Calculated properties

Task: estimate the PET-OMAD-S (machine-learned potential) result for Ti2ZrN3 (space group I4/mmm).
Answer: unit cell volume (Z = 2) 123.0 Å³

Q: What does DFT (r2SCAN) give for MgAu4 (space group I4/m)?
A: The unit cell volume (10 atoms) is 173.8 Å³.

Task: estimate the MACE-MPA-0 (machine-learned potential) result for the hafnium tantalum silicide HfTaSi2 (space group Pmmm).
Answer: unit cell volume (Z = 1) 66.34 Å³ and volume per atom 16.58 Å³

Q: What does DFT (PBEsol) give for Au5Si (space group P-62m)?
A: The unit cell volume (6 atoms) is 100.2 Å³.

Q: What does DFT (PBEsol) give for Sc2Se3 (space group Immm)?
A: The unit cell volume (10 atoms) is 234.8 Å³ and the volume per atom is 23.48 Å³.

Q: What does PET-OMAD-S (machine-learned potential) give for Cu3TaS2Te2 (space group Cmm2)?
A: The unit cell volume (16 atoms) is 361.0 Å³ and the volume per atom is 22.56 Å³.

Task: estimate the r²SCAN+rVV10 result for the zinc tin oxide ZnSnO (space group P1).
Answer: unit cell volume 360.0 Å³ and number of formula units Z 6

Q: What does DFT (r2SCAN) give for zirconia (space group Pbcn)?
A: The unit cell volume is 149.3 Å³, the number of formula units Z is 4 and the volume per atom is 12.44 Å³.